- TiTaMoAl (F$\bar{4}$3m): EAM (force field) volume of the conventional unit cell (Z = 4) 280.2 Å³
- Pd$_{4}$AuSn (C2/m): PET-MAD-S 1.6 (machine-learned potential) cell volume (Z = 2) 194.3 Å³
- Ag$_{2}$HgGeTe$_{4}$ (I$\bar{4}$): r²SCAN volume of the conventional unit cell (16 atoms) 517.3 Å³
- Ti3GeN (Cmcm): HSE cell volume (20 atoms) 263.4 Å³
- TaNb$_{2}$Se$_{6}$H$_{3}$ (Cm): SevenNet-0+D3(BJ) (machine-learned potential) volume of the conventional unit cell (24 atoms) 437.3 Å³
- Au$_{7}$Cd$_{2}$Ga$_{2}$ (C2/m): GGA-PBEsol unit cell volume 399.4 Å³, number of atoms in the cell 22
- BaReO3Cl3 (Pc): r2SCAN+rVV10 unit cell volume (Z = 2) 338.4 Å³, volume per atom 21.15 Å³
- MnHClF$_{2}$ (P2$_{1}$/m): r2SCAN+U+rVV10 conventional cell volume (10 atoms) 133.2 Å³
- NaAgGa$_{2}$Se$_{4}$ (I$\bar{4}$): LDA unit-cell volume 395.6 Å³, number of atoms in the cell 16
- Cu$_{7}$PtAu (Imm2): r²SCAN unit cell volume (18 atoms) 228.9 Å³
- La4Pd3Rh (P-1): HISS cell volume V (Z = 2) 407.1 Å³
- rutile NbO2 (P42/mnm): PET-MAD-S 1.6 (machine-learned potential) unit cell volume 70.75 Å³, number of atoms in the cell 6, volume per atom 11.79 Å³
- LaNbN$_{2}$Cl$_{2}$ (R3m): PBE+D3(BJ) cell volume V (hexagonal axes) 339.1 Å³, number of formula units Z 3
- ThCr2Si2-type BaRu2As2 (I4/mmm): GGA-PBEsol conventional cell volume 208.3 Å³, number of formula units Z 2
- La$_{4}$RhPS$_{2}$ (P2/m): r2SCAN+rVV10 conventional cell volume (8 atoms) 210.7 Å³, volume per atom 26.34 Å³
- HgZnSe$_{2}$ (I$\bar{4}$2d): r2SCAN50 conventional cell volume 404.7 Å³, number of formula units Z 4, volume per atom 25.29 Å³